| crystal | space group | functional | result |
|---|---|---|---|
| HfV$_{2}$N | Cmc2$_{1}$ | PBEsol+DMFT | electronic specific-heat coefficient γ 10.644 mJ/(mol K²) |
| FeCo$_{2}$Pd$_{3}$ | P4/mmm | r²SCAN, harmonic | ratio of the frequencies just above and just below the lowest phonon gap in r2SCAN (1 for a gapless spectrum) 1; ZPVE (r²SCAN) 32.5 meV/atom; r2SCAN vibrational entropy at 298 K 189.6 J/(mol K) |
| RhPdP | P4/nmm | r²SCAN | convex hull distance ΔE$_{hull}$ 13 meV/atom; cohesive energy E$_{c}$ 4.99 eV/atom; DOS(E$_{F}$) 0.17 per eV per atom; bare Sommerfeld coefficient 1.20 mJ/(mol K²); calculated density 9.25 g/cm^3 |
| HfFeSi | P-62m | r²SCAN | convex hull distance ΔE$_{hull}$ 16 meV/atom; cohesive energy E$_{c}$ 5.90 eV/atom; DOS(E$_{F}$) 0.36 per eV per atom; bare Sommerfeld coefficient 2.58 mJ/(mol K²); calculated density 9.82 g/cm^3; ΔH$_{f}$ (incl. SOC) -0.671 eV/atom |
| Pd$_{6}$PtSn$_{12}$ | R-3 | r²SCAN | convex hull distance ΔE$_{hull}$ 69 meV/atom; cohesive energy E$_{c}$ 3.97 eV/atom; DOS(E$_{F}$) 0.37 per eV per atom; bare Sommerfeld coefficient 16.7 mJ/(mol K²); calculated density 8.34 g/cm^3; ΔH$_{f}$ (incl. SOC) -0.313 eV/atom |
| AgMgCrF$_{6}$ | P-31c | r²SCAN+U | S$_{vib}$(50 K) 23.4 J/(mol K); S$_{vib}$(100 K) 67.5 J/(mol K); S$_{vib}$(200 K) 151.2 J/(mol K); S$_{vib}$(298 K) 219.6 J/(mol K); S$_{vib}$(600 K) 360.0 J/(mol K); S$_{vib}$(1000 K) 471.6 J/(mol K) |
| Nb$_{4}$GeB | P4/mcc | r²SCAN | convex hull distance ΔE$_{hull}$ 59 meV/atom; cohesive energy E$_{c}$ 6.48 eV/atom; DOS(E$_{F}$) 0.43 per eV per atom; bare Sommerfeld coefficient 6.06 mJ/(mol K²); calculated density 8.20 g/cm^3 |
| Cu15Ga | P4/mmm | r²SCAN | convex hull distance ΔE$_{hull}$ 5 meV/atom; cohesive energy E$_{c}$ 3.85 eV/atom; DOS(E$_{F}$) 0.31 per eV per atom; bare Sommerfeld coefficient 11.8 mJ/(mol K²); calculated density 9.14 g/cm^3 |
| Li6TeO6 | R-3 | r²SCAN | S$_{vib}$(50 K) 6 J/(mol K); S$_{vib}$(100 K) 32 J/(mol K); S$_{vib}$(200 K) 112 J/(mol K); S$_{vib}$(298 K) 194 J/(mol K); S$_{vib}$(600 K) 382 J/(mol K); S$_{vib}$(1000 K) 538 J/(mol K) |
| Mg$_{4}$Zn$_{3}$ | I4/mmm | r²SCAN | convex hull distance ΔE$_{hull}$ 82 meV/atom; cohesive energy E$_{c}$ 1.63 eV/atom; DOS(E$_{F}$) 0.30 per eV per atom; bare Sommerfeld coefficient 5.04 mJ/(mol K²); calculated density 3.78 g/cm^3 |
| Hf$_{3}$Ga$_{3}$Al$_{2}$ | Cmcm | r²SCAN | convex hull distance ΔE$_{hull}$ 29 meV/atom; cohesive energy E$_{c}$ 4.87 eV/atom; DOS(E$_{F}$) 0.31 per eV per atom; bare Sommerfeld coefficient 5.76 mJ/(mol K²); calculated density 9.46 g/cm^3; ΔH$_{f}$ (incl. SOC) -0.519 eV/atom |
| Sr$_{2}$Pt$_{4}$SbAs$_{3}$ | P-4m2 | r²SCAN | convex hull distance ΔE$_{hull}$ 103 meV/atom; cohesive energy E$_{c}$ 4.55 eV/atom; DOS(E$_{F}$) 0.52 per eV per atom; bare Sommerfeld coefficient 12.2 mJ/(mol K²); calculated density 10.35 g/cm^3; ΔH$_{f}$ (incl. SOC) -0.779 eV/atom |